Simulation summary

crystal  symmetry  method  remark  highest-frequency Γ mode without LO–TO splitting [cm-1]
Ga₃RhLa  I4mm  r²SCAN  without LO-TO splitting  229
monocalcium silicate (CaSiO₃)  Cmcm  r²SCAN  without LO-TO splitting  1175